First-principles data

According to PBEsol, intermetallic TiMo<sub>7</sub> [P4/mmm] (-3% biaxial strain parallel to (001)) (remark: without LO-TO splitting) has a highest phonon wavenumber at q = 0 (without LO–TO splitting) of 325 1/cm.

At the r²SCAN level, intermetallic Pd<sub>3</sub>InSnBi [R3] (with the lattice vectors of Au<sub>3</sub>InSnBi) (remark: without LO-TO splitting) shows a highest phonon wavenumber at q = 0 (without LO–TO splitting) of 141 1/cm.

At the PET-OMat-S (machine-learned potential) level, intermetallic AgSn<sub>2</sub> [Fm-3m] (with the lattice vectors of CuSn<sub>2</sub>) (remark: without LO-TO splitting) shows a highest phonon wavenumber at q = 0 (without LO–TO splitting) of 146 1/cm.

According to r²SCAN, Sr<sub>2</sub>ZnO<sub>3</sub> (strontium zinc oxide) [Pnma] (remark: without LO-TO splitting) has a highest phonon wavenumber at q = 0 (without LO–TO splitting) of 530 1/cm.